First-principles data

compound & symmetry & system & theory & remark & result \\
\hline
Ga$_2$Al$_2$In$_3$Sb$_2$As$_5$ & Cm, monoclinic & - & AK13 & - & hole effective mass (harmonic mean over directions) 0.181 m_e \\
C$_{12}$H$_{10}$Br$_2$CdN$_2$O$_4$ & P-1, triclinic & - & DD-RSH-CAM & - & calculated E$_g$ (direct) 5.288 eV \\
GaScMgO$_4$ & Imma, orthorhombic & self-localized electron & r²SCAN & no self-trapped carrier was found & trapping energy 0.00 eV \\
ThCr2Si2-type Rh$_2$BaAs$_2$ & I4/mmm, tetragonal & - & r2SCAN+D3(BJ)+SOC & - & DOS within ~0.2 eV of E$_F$ 0.636 states/eV per atom \\
WSiO$_5$(001) surface & C2/c, monoclinic & half a plane of SiO termination above O & r²SCAN & - & energy of occupied surface states above the valence band maximum 0.55 eV; mean in-plane tensile surface stress -1.6 N/m \\
In$_3$N$_2$P & P3m1, trigonal & Si$_{\mathrm{In}}$ (site 3 of 6), 1 in 18 & r²SCAN & - & lattice parameter a 3.727 Å; cell parameter along the c axis 18.26 Å; mean distance between the dopant and the closest atom 1.751 Å; change in cell volume per atom -1.419 % \\
K3Y(BO3)2 & Pnnm & - & r²SCAN & - & volume 15 Å^3/atom \\
Y2Rh5Zn2Ga & P4/mbm & - & r²SCAN & - & interband imaginary permittivity ε″ at 3 eV 11; interband imaginary permittivity ε″ at 5 eV 9.1 \\